Computed values

When CuSm3Si2 (Pnma) is calculated with r²SCAN, the unit cell volume is 565.0 Å³ and the number of atoms in the cell is 24.

We ran r²SCAN on Fe3Ba6Ge5Po5 (R-3m) and found that its unit cell volume (hexagonal axes, Z = 3) is 1922 Å³ and its volume per atom is 33.72 Å³.